First-principles data

1. Rh₂Ac₂I [P6̄m2]: r2SCAN+rVV10 enthalpy of formation -1.02 eV per atom